DFT results

Within r2SCAN, Ag3GeF8 (C222) is found to have an avg. Bader vol. (Ag) of 19.9 Å³, an avg. Bader vol. (Ge) of 5.5 Å³ and an avg. Bader vol. (F) of 15.0 Å³. Within r2SCAN, tetragonal ScPt2In7 (I4/mmm) is found to have an avg. Bader vol. (Sc) of 13.6 Å³, an avg. Bader vol. (Pt) of 25.2 Å³ and an avg. Bader vol. (In) of 22.9 Å³.